DFT results

DFT-r2SCAN gives the (001) surface of La2Au3Ga4Al [P-4m2] (ending in La over Ga) an electron work function of 2.2 eV.
DFT-r2SCAN predicts that a (40$\bar{1}$)-oriented surface of monoclinic HfNb$_6$Mo$_2$ intermetallic [C2/m] has an electron work function of 3.8 eV.
DFT-r2SCAN gives a (10$\bar{1}$0)-oriented surface of rhombohedral titanium nitride (Ti$_3$N) [R$\bar{3}$c] an electron work function of 3.2 eV.
DFT-r2SCAN gives a (111)-oriented surface of cubic NiCd$_3$ intermetallic [Pm$\bar{3}$m] (7.1 Å thin film) an electron work function of 4.4 eV.
DFT-r2SCAN predicts that the (10-10) surface of C40 TaSi2 [P6222] (ending in Ta over 2 Si) has an electron work function of 3.8 eV. Experiment gives TaSi2 (P6222) a work function of 4.71 eV (298 K).
DFT-PBEsol predicts that a (001)-oriented surface of orthorhombic Rh$_5$In$_6$ intermetallic [Immm] (20.3 Å thin film) has an electron work function of 4.5 eV.
DFT-r2SCAN predicts that a (110)-oriented surface of cubic TiNiZn$_2$ intermetallic [F$\bar{4}$3m] (non-spin-polarized) has an electron work function of 4.4 eV.
r2SCAN+D3(BJ) predicts that body-centered cubic V(111) (7.7 Å thin film) has an electron work function of 3.7 eV. Measurements on V (Im-3m) find a work function of 4.1 eV.
r2SCAN+rVV10 gives a (021)-oriented surface of orthorhombic copper platinum oxide (CuPt$_3$O$_4$) [Cmmm] an electron work function of 5.9 eV.
DFT-PBEsol gives tetragonal Np(100) [P4/nmm] (11.4 Å thin film) an electron work function of 3.6 eV.
DFT-r2SCAN gives a (131)-oriented surface of orthorhombic lanthanum palladium germanide (LaPdGe$_2$) [Cmcm] (Pd-terminated, with Ge beneath) an electron work function of 3.9 eV.
DFT-r2SCAN gives a (100)-oriented surface of monoclinic strontium aluminum germanide (Sr$_3$Al$_2$Ge$_4$) [C2/m] (terminated by half a layer of Sr, with SrGe beneath) an electron work function of 2.4 eV.
DFT-PBEsol gives a (010)-oriented surface of monoclinic manganese aluminum boride (MnAlB) [C2/m] (4.4 Å thin film) an electron work function of 4.4 eV.
DFT-r2SCAN gives a (110) film of Sc2PtPd (about 9 Å thick) an electron work function of 3.6 eV.
SOGGA predicts that a Pb-for-Sb substitution (Pb$_{\mathrm{Sb}}$) in a sheet of SbScSe$_3$ (site fraction 1/4) (remark: doubtful) has an electron work function of 5.6 eV.
r2SCAN+rVV10 gives a (101)-oriented surface of orthorhombic lithium tin telluride (LiSn$_2$Te$_3$) [Immm] an electron work function of 4.8 eV.
DFT-HSE06 gives a (0001)-oriented surface of rhombohedral AgCu$_8$ intermetallic [R$\bar{3}$] (18.8 Å thin film) an electron work function of 4.6 eV.
DFT-r2SCAN predicts that a (111)-oriented surface of cubic manganese iron germanide (Mn$_2$FeGe) [F$\bar{4}$3m] (terminated by half a layer of Mn, with Ge beneath) has an electron work function of 4.1 eV.
DFT-r2SCAN predicts that a (110)-oriented surface of orthorhombic gadolinium cobalt boride (GdCo$_2$B$_6$) [Immm] has an electron work function of 3.5 eV.
rVV10 gives a (110)-oriented surface of cubic FeW$_3$ intermetallic [Fm$\bar{3}$m] (4.4 Å thin film) an electron work function of 4.9 eV.
DFT-r2SCAN gives a (001)-oriented surface of tetragonal iron aluminum silicide (Fe$_6$AlSi) [P4/mmm] (terminated by 2 Fe, with FeSi beneath) an electron work function of 4.7 eV.
DFT-r2SCAN gives a (013)-oriented surface of orthorhombic Lu$_2$Ni$_2$Al intermetallic [Immm] (non-spin-polarized) an electron work function of 3.6 eV.
optB88-vdW predicts that a (110)-oriented film of MgIr$_4$ intermetallic (~13 Å slab cut parallel to {210} of the cubic parent structure, with Pt occupying the outermost Ir sites) has an electron work function of 5.1 eV.
N12-SX predicts that a (11-20) film of Ba2AuCu (about 9 Å thick, with Li for the outermost Au) has an electron work function of 2.4 eV.